{"compound": "orthorhombic YZn2Ge", "space_group": "Amm2, no. 38", "method": "r²SCAN+SOC", "V/N [Å³ per atom]": 19}
{"compound": "tetragonal Li8N2Se", "space_group": "I41md, no. 109", "method": "HSE", "ε_inf": 4.87, "optical refractive index": 2.21, "optical birefringence": 0.008, "reflectivity below the band gap": 0.142, "αel [Å³ per formula unit]": 16.4}
{"compound": "orthorhombic LaNi2Ga5", "space_group": "Immm, no. 71", "method": "r²SCAN", "interband contribution to ε2 at 0.5 eV": 40, "interband contribution to ε2 at 0.75 eV": 42, "interband contribution to ε2 at 1 eV": 32, "interband contribution to ε2 at 1.25 eV": 25, "interband contribution to ε2 at 1.5 eV": 24, "interband contribution to ε2 at 2 eV": 22}
{"compound": "SrMg2(AsO4)2", "space_group": "P-1", "method": "r²SCAN", "average phonon frequency of the Sr atoms [cm⁻¹]": 125, "average phonon frequency of the Mg atoms [cm⁻¹]": 325, "average phonon frequency of the As atoms [cm⁻¹]": 333, "average phonon frequency of the O atoms [cm⁻¹]": 466}